First-principles data

Calculations on WPt2Cu (P4/mmm) with EAM (force field) yield a volume of the unit cell of 58.91 Å³, a number of atoms in the cell of 4 and a volume per atom of 14.73 Å³. With r2SCAN, we obtain for AuCu3-type TbTl3 a volume of the unit cell of 105.7 Å³ and a number of formula units Z of 1. Calculations on Sr3HfSn2O9 (P4/mmm) with MACE-MPA-0 (machine-learned potential) yield a volume of the unit cell (Z = 1) of 209.4 Å³ and a volume per atom of 13.96 Å³. With PBEsol, we obtain for B1 HfC a volume of the unit cell (8 atoms) of 97.67 Å³. Calculations on SrCaFeTaO6 (P21) with r2SCAN yield a volume of the unit cell (20 atoms) of 242.6 Å³ and a volume per atom of 12.13 Å³. With HSEsol, we obtain for InAlSnCl6 (Pna21) a volume of the unit cell of 1054 Å³, a number of formula units Z of 4 and a volume per atom of 29.29 Å³. With PBEsol, we obtain for V7Si (I4/mmm) a volume of the unit cell of 205.4 Å³ and a number of formula units Z of 2. With MACE-MPA-0+D3(BJ) (machine-learned potential), we obtain for BiScSTe2 (R3m) a volume of the unit cell (hexagonal axes) of 413.9 Å³ and a number of formula units Z of 3. With r2SCAN, we obtain for Rb5AgC2O6F2 (Pm) a volume of the unit cell (16 atoms) of 290.0 Å³ and a volume per atom of 18.13 Å³. With PBEsol, we obtain for alpha-MoB2 (P6/mmm) a volume of the unit cell (3 atoms) of 25.84 Å³. With r2SCAN, we obtain for Sr4CaTe5 (I4/mmm) a volume of the unit cell of 734.2 Å³ and a number of formula units Z of 2. Calculations on Li5AgNb4O8 (R-3m) with r2SCAN yield a volume of the unit cell (hexagonal axes) of 557.3 Å³, a number of formula units Z of 3 and a volume per atom of 10.32 Å³. With PET-OMAD-S (machine-learned potential), we obtain for Sc3Al2N5 (C2/m) a volume of the unit cell of 201.3 Å³ and a number of formula units Z of 2. With HSE06, we obtain for Hf3TiRu2Pt2Sb4 (C2) a volume of the unit cell of 488.7 Å³, a number of atoms in the cell of 24 and a volume per atom of 20.36 Å³. Calculations on Mg3Y (Pm-3m) with rMS-RPBEl yield a volume of the unit cell (4 atoms) of 104.5 Å³. With Stillinger-Weber (force field), we obtain for Hg5STe4 (Imm2) a volume of the unit cell (20 atoms) of 634.4 Å³. Calculations on HgGa2Te4 (I-42m) with r2SCAN+rVV10 yield a volume of the unit cell of 429.2 Å³, a number of atoms in the cell of 14 and a volume per atom of 30.66 Å³. Calculations on Be3MnCoZn3 (P-4m2) with SevenNet-l3i5 (machine-learned potential) yield a volume of the unit cell (8 atoms) of 90.43 Å³ and a volume per atom of 11.30 Å³. With r2SCAN, we obtain for Fr2HgF2Cl2 (I4/mmm) a volume of the unit cell of 407.0 Å³, a number of atoms in the cell of 14 and a volume per atom of 29.07 Å³. With PET-MAD-S 1.6 (machine-learned potential), we obtain for Ti2MoNbRu4 (Pmmm) a volume of the unit cell of 119.6 Å³ and a number of atoms in the cell of 8. Calculations on Hg3SeTe2 (P-4m2) with PET-MAD-S 1.6 (machine-learned potential) yield a volume of the unit cell (Z = 2) of 403.0 Å³ and a volume per atom of 33.58 Å³. Calculations on Ga2PbBr6 (R3) with LDA yield a volume of the unit cell (hexagonal axes, Z = 3) of 786.0 Å³ and a volume per atom of 29.11 Å³. Calculations on La4Se3S3 (Pmc21) with PBEsol yield a volume of the unit cell of 512.4 Å³ and a number of formula units Z of 2. Calculations on USbS (P4/nmm) with SevenNet-l3i5 (machine-learned potential) yield a volume of the unit cell (Z = 2) of 139.6 Å³. Calculations on Zr2Ag3Ge (Pmm2) with LDA yield a volume of the unit cell (Z = 1) of 104.8 Å³ and a volume per atom of 17.46 Å³. With r2SCAN, we obtain for GeSiCSn (Cm) a volume of the unit cell of 293.4 Å³ and a number of atoms in the cell of 16. Calculations on YCd2Al2 (I4/mmm) with HSE06 yield a volume of the unit cell of 217.5 Å³ and a number of formula units Z of 2. Calculations on A15 Mo3Si with LDA yield a volume of the unit cell (Z = 2) of 113.5 Å³. Calculations on Ca2AgIn (Pmma) with r2SCAN yield a volume of the unit cell of 212.9 Å³ and a number of atoms in the cell of 8. Calculations on Na5InF8 (I-4) with PET-MAD-S 1.6 (machine-learned potential) yield a volume of the unit cell (Z = 2) of 321.0 Å³. Calculations on Ti3Mo5 (P4/mmm) with HSE06 yield a volume of the unit cell of 124.2 Å³ and a number of atoms in the cell of 8. With r2SCAN, we obtain for RbLu(SO4)2 (P2/c) a volume of the unit cell of 337.4 Å³ and a number of formula units Z of 2.